First-principles data

InLiO₂ (P6₃/mmc, no. 194) was studied in AM05, where its cell volume V equals 111.1 Å³ and its number of formula units Z equals 2.
PbSnO₂S (P4/mmm, no. 123) was studied in RPBE, where its unit cell volume (Z = 1) equals 93.21 Å³.
Co₆P (P4/mmm, no. 123) was studied in r²SCAN, where its unit cell volume (7 atoms) equals 77.84 Å³.
Within SevenNet-l3i5 (machine-learned potential), Y₂InN (R3̄m, no. 166) is found to have a unit cell volume (hexagonal axes) of 251.4 Å³ and a number of atoms in the cell of 12.
Mg₂SeTe (R3m, no. 160) was studied in GGA-PBEsol, where its unit cell volume (hexagonal axes) equals 355.2 Å³, its number of atoms in the cell equals 12 and its volume per atom equals 29.60 Å³.
Within GGA-PBEsol, Fe₁₃Sn₂Ge (P4/mmm, no. 123) is found to have a unit-cell volume (Z = 1) of 193.4 Å³ and a volume per atom of 12.09 Å³.
Ti₂Ru₃Al (P4/mmm, no. 123) was studied in AM05, where its cell volume (Z = 1) equals 82.52 Å³.
Nb₆PdSb (Pm3̄, no. 200) was studied in r²SCAN, where its unit cell volume (8 atoms) equals 143.1 Å³.
CsP₃O₈ (P1, no. 1) was studied in r²SCAN, where its cell volume equals 217.9 Å³ and its number of atoms in the cell equals 12.
Within r²SCAN, Mg₇In₅ (C2/m, no. 12) is found to have a unit-cell volume (24 atoms) of 553.9 Å³.
Within r²SCAN, LaSiF7 (P21/m) is found to have a unit cell volume of 241.2 Å³ and a number of atoms in the cell of 18.
Sr₂ScTiO₆ (C2/m, no. 12) was studied in r²SCAN, where its volume of the conventional unit cell equals 255.8 Å³ and its number of atoms in the cell equals 20.